Computed values

orthorhombic BaSrZnP₂ (Cmc2₁); PBEsol (remark: doubtful); static εr: 18.9